Calculated properties

Formula & Space group & Method & Remark & Result \\
\hline
NbMnCoTl & F-43m & PBEsol & not the ground state & net magnetic moment per f.u. 2.45 Bohr magnetons \\
EuB4O7 & P1 & r2SCAN & the magnetic order is undecided & magnetic moment 7.00 μB per formula unit \\
tetragonal Li$_{5}$NiSb$_{2}$ & #115 & r2SCAN & - & total spin moment per formula unit 0.00 μB \\
KBaSrYTi4O12 & Imm2 & HSE06 & - & net magnetic moment 0.00 μB per formula unit \\
monoclinic Mn$_{2}$S$_{2}$SeSn & #12 & HSE06 & not the ground state & total spin moment 6.51 μB per formula unit \\
monoclinic rubidium iodate & #9 & r2SCAN & - & total magnetic moment per formula unit 0.00 μB \\
tetragonal BaIrSi & #129 & PBE & - & total magnetic moment per formula unit 0.00 μB \\
orthorhombic FeGaMnNi & #44 & r2SCAN+rVV10 & another spin order may be lower & net moment per formula unit 4.12 μB \\
hexagonal Hf$_{5}$Hg$_{4}$N$_{4}$ & #187 & r2SCAN & - & net magnetic moment per f.u. 0.00 Bohr magnetons \\
monoclinic CdCl$_{2}$Mn & #12 & SOGGA & - & total magnetic moment 0.00 μB per formula unit \\
triclinic C$_{19}$H$_{14}$ClCuN$_{3}$O & #2 & r2SCAN+rVV10 & - & magnetic moment 1.00 μB/formula unit \\
tetragonal CoFeHf$_{2}$Sb$_{2}$ & #115 & PBE & - & net magnetic moment per f.u. 0.99 Bohr magnetons \\